Simulation summary

We ran DFT-HSE06 on monoclinic ordered CuGaTe₁.₅S₀.₅ (C2) and found that its formation energy is -0.48 eV/atom. We ran DFT-PBEsol on orthorhombic Cu2 Ge1 Pt3 (Cmmm) and found that its formation energy is -0.29 eV/atom. We ran DFT-r2SCAN on orthorhombic O5 Sr4 Zn1 (Pca2₁) and found that its formation energy is -2.69 eV/atom. We ran DFT-r2SCAN on tetragonal B24 C1 Mg2 (P4̄n2) and found that its formation energy is -0.16 eV/atom. When monoclinic Bi4 Zr7 (C2/m) is calculated with DFT-r2SCAN, the formation energy is -0.42 eV/atom. We ran MS1 on rhombohedral Al1 As4 In6 P3 (R3m) (remark: doubtful: it includes the strain energy of another functional's geometry) and found that its formation energy is -0.04 eV/atom. We ran optB88-vdW on Ruddlesden-Popper Ba₃Zr₂S₇ (P4₂/mnm) and found that its formation energy is -2.08 eV/atom. We ran r²SCAN+rVV10 on triclinic C₁₂H₂₀N₂O₅ (P1̄) and found that its formation energy is -0.37 eV/atom. We ran MS-B86bl on tetragonal Al4 Ni1 Pt3 (P4/mmm) and found that its formation energy is -0.94 eV/atom. When orthorhombic Cd1 O3 V1 (Cmcm) is calculated with r²SCAN+U, the formation energy is -2.04 eV/atom. When tetragonal Co2 Mn1 Ni1 (P4/mmm) is calculated with DFT (LDA) (remark: not the ground state; doubtful), the formation energy is 0.00 eV/atom. We ran DFT-PBEsol on orthorhombic Si2 Zr1 (Cmcm) and found that its formation energy is -0.76 eV/atom. In the lab, Si2 Zr1 (Cmcm) shows a formation enthalpy of -159.4 kJ/mol (orthorhombic, 298 K).